Simulation summary

| Compound | Symmetry | Method | Result |
|---|---|---|---|
| Ag₅Cr₃O₁₂ | P3̄m1, no. 164 | DFT-r2SCAN | volume of the conventional unit cell 528.0 Å³; number of atoms in the cell 40 |
| Hf₂Rh₆C | Fm3̄m, no. 225 | DFT-r2SCAN | volume of the unit cell 506.7 Å³; number of formula units Z 4 |
| Ni5In3 | Cmmm | DFT-r2SCAN | unit cell volume 222.6 Å³; number of formula units Z 2 |
| Cr₃W₆Mo₂ | C2/m, no. 12 | DFT-HSE06 | unit cell volume 322.8 Å³; number of atoms in the cell 22 |
| MoWO₅ | Amm2, no. 38 | DFT-PBEsol | unit cell volume 183.4 Å³; number of atoms in the cell 14 |
| SbTaO₄ | Cmmm, no. 65 | DFT-PBE | cell volume V (12 atoms) 166.3 Å³ |
| Ba2Rh2Al | R-3m | DFT-HSE06 | unit cell volume (hexagonal axes, Z = 3) 489.0 Å³ |
| LiAlOS | Pmc2₁, no. 26 | DFT-r2SCAN | unit cell volume (8 atoms) 120.9 Å³; volume per atom 15.11 Å³ |
| Na5Mg10In4GaTe20 | I-4 | r²SCAN+rVV10 | conventional cell volume 2798 Å³; number of formula units Z 2; volume per atom 34.98 Å³ |
| LiMg8Mn2ScV3O15 | P1 | r²SCAN+U | unit cell volume 292.2 Å³; number of formula units Z 1 |
| Sr₂EuNb₄O₈Te | P2₁/m, no. 11 | DFT-r2SCAN | cell volume V 499.2 Å³; number of atoms in the cell 32 |
| PdGa20Sn4O40 | C2/m | r²SCANh | unit cell volume 1479 Å³; number of atoms in the cell 130; volume per atom 11.38 Å³ |
| PdAuCu₃ | C2/c, no. 15 | EAM (force field) | unit cell volume (Z = 4) 271.4 Å³ |
| CoSn4 | Ccce | DFT-r2SCAN | cell volume 452.3 Å³; number of formula units Z 4 |
| CdHg₄Se₅ | I4̄, no. 82 | Stillinger-Weber (force field) | unit cell volume 561.1 Å³; number of formula units Z 2 |
| WMo₂ | P4/nmm, no. 129 | EAM (force field) | unit cell volume 94.54 Å³; number of formula units Z 2 |